r2SCAN with HSE06 band edges gives Ga at the Ge position (Ga<sub>Ge</sub>) in GeAs<sub>2</sub>O<sub>4</sub> (P2<sub>1</sub>/c, No. 14) (under the most favorable growth conditions for the defect) an E<sub>form</sub> at the VBM (q = +1) of -0.58 eV, an E<sub>form</sub> at the VBM (q = 0) of 0.96 eV and an E<sub>form</sub> at the VBM (q = -1) of 2.69 eV.
r2SCAN+rVV10 gives BaYCuTe<sub>3</sub> (011) (Cmcm, No. 63) (top layer Cu, then Te, from the bulk band edges) a surface IP of 5.02 eV.
r2SCAN with HSE06 band edges gives Zr at the Pr position (Zr<sub>Pr</sub>) in Na<sub>5</sub>Pr<sub>4</sub>Si<sub>4</sub>O<sub>16</sub>F (I-4, No. 82) (remark: further charges may be stable; 4f levels left out) a (+/0) donor level above the valence band of 5.31 eV and a (+/0) donor level below the conduction band of 0.93 eV.
HSE06 gives a pair made of substitutional Bi and substitutional In (Bi<sub>Ge</sub>–In<sub>Ge</sub>) in diamond-cubic germanium (Fd-3m, No. 227) a total spin moment for q = 0 of 0 μB.
r2SCAN+rVV10 predicts that Rb<sub>3</sub>NaCe<sub>2</sub>S<sub>6</sub> (C2/m, No. 12) has an energy above the convex hull of 0.0 meV atom⁻¹, a cohesive energy of 4.39 eV atom⁻¹ and a ρ of 3.70 g/cm³.
r2SCAN+rVV10 gives Ba<sub>2</sub>InN (Cmcm, No. 63) an interband ε<sub>2</sub> averaged over 800–2500 nm of 11.
r2SCAN+rVV10 predicts that amorphous In95Sn5 oxide (remark: a learned potential made the glass) has a constant-volume specific heat (harmonic approximation, 500 K) of 0.413 J/(g K) and a constant-volume specific heat (harmonic approximation, 600 K) of 0.424 J/(g K).
r2SCAN predicts that Zr5Si (Cmmm) has a Zr-4d N(E<sub>F</sub>) per eV per Zr atom of 1.41 and a Si-3p N(E<sub>F</sub>) per eV per Si atom of 0.24.
r2SCAN+U+rVV10 gives Cu<sub>3</sub>VO<sub>6</sub> (Cmc2<sub>1</sub>, No. 36) a V/N of 12.2 Å3/atom.
r2SCAN gives TiMo<sub>2</sub>Si<sub>6</sub> (C222, No. 21) a R at λ = 450 nm of 51 %, a R at λ = 550 nm of 51 %, a R at λ = 633 nm of 52 % and a R at λ = 650 nm of 52 %.
HSE06 predicts that Li<sub>2</sub>InAlSeS<sub>3</sub> (P1, No. 1) (+0.8% equibiaxial strain in (001)) has a lowest zone-centre optic mode frequency (negative when imaginary) of 91.62 cm⁻¹.
HSE06 gives a-Si–Sr–O (24.2 at.% Si, 13.6 at.% Sr and 62.1 at.% O) (remark: a learned potential made the glass) a theoretical E<sub>g</sub> including tail states of 5.277 eV.